DFT results

DD-RSH-CAM, as a correction to r²SCAN predicts that Zn2SeS (112) (P-4m2) has a surface ionisation energy (DD-RSH-CAM) of 6.84 eV and a surface electron affinity χ calculated with DD-RSH-CAM of 3.46 eV.

r2SCAN meta-GGA predicts that Sc4Pd2AgGa (R-3m) has a wavelength at the reflectance minimum of 410 nm and a reflectance R(λ_dip) of 30 %.

r2SCAN meta-GGA gives Ca2OBrI (C2/m) a harmonic average of the effective mass of holes over crystal directions of 0.892 mₑ.

r2SCAN meta-GGA predicts that WRu2 (I4_1/amd) has a mass density of 14.91 g/cm^3, a decomposition energy ΔE_d (compound minus competing phases) of 55 meV/atom, a cohesive energy E_c of 6.84 eV per atom and an electronic density of states at the Fermi level N(E_F) of 0.72 per eV per atom.